Formula, Space group, Theory, Unscreened plasma energy of free electrons [eV], Least unscreened plasma energy over polarisations [eV], Lowest plasmon [eV], Plasmonic quality −ε1/ε2 at 633 nm, Sunlight absorbed by an opaque piece [%], Daylight through a 10 nm film [%]
In2 N1 Ni4, No. 139, DFT-r2SCAN, 3.81, 2.39, 12.87, 0.12, 43, 35